Computed values

Task: estimate the r²SCAN+rVV10 result for melt-quenched amorphous In22.6Si10.4Sn4.1O62.9 (remark: a learned potential made the glass).
Answer: vibrational entropy at 300 K 2.36 k_B per atom and zero-point energy 74.7 meV/atom

Q: What does r²SCAN+rVV10 give for melt-quenched amorphous germanium-arsenic-selenium-sulfur (29 at.% Ge, 22 at.% As, 27 at.% Se and 22 at.% S) (remark: a learned potential made the glass)?
A: The vibrational entropy at 300 K is 4.34 k_B per atom and the zero-point energy is 32.7 meV/atom.

Q: What does r²SCAN+rVV10 give for melt-quenched amorphous Si0.152C0.674N0.174:H (8 at.% H, mass density 2.370 g cm⁻³) (remark: a learned potential made the glass)?
A: The vibrational entropy at 300 K is 0.908 k_B per atom and the zero-point energy is 154 meV/atom.

Q: What does r²SCAN+rVV10 give for amorphous As20Sb20Se60 (remark: a learned potential made the glass)?
A: The vibrational entropy at 300 K is 5.22 k_B per atom and the zero-point energy is 23.8 meV/atom.

Q: What does r²SCAN+rVV10 give for melt-quenched amorphous Mg20Si20O60 (remark: a learned potential made the glass)?
A: The vibrational entropy at 300 K is 1.79 k_B per atom and the zero-point energy is 91.4 meV/atom.

Q: What does r²SCAN+rVV10 give for glassy 28.9Al2O3·27.3Ta2O5·43.8HfO2 (remark: a learned potential made the glass)?
A: The vibrational entropy at 300 K is 2.18 k_B per atom and the zero-point energy is 76.9 meV/atom.

Task: estimate the r²SCAN+rVV10 result for melt-quenched amorphous Si26.5Ca13O49.6N10.9 (remark: a learned potential made the glass).
Answer: vibrational entropy at 300 K 1.85 k_B per atom and zero-point energy 93.2 meV/atom

Q: What does r²SCAN+rVV10 give for melt-quenched amorphous Si0.495C0.505:H (7 at.% H, mass density 2.418 g cm⁻³) (remark: a learned potential made the glass; the glass is under strong stress)?
A: The vibrational entropy at 300 K is 1.29 k_B per atom and the zero-point energy is 108 meV/atom.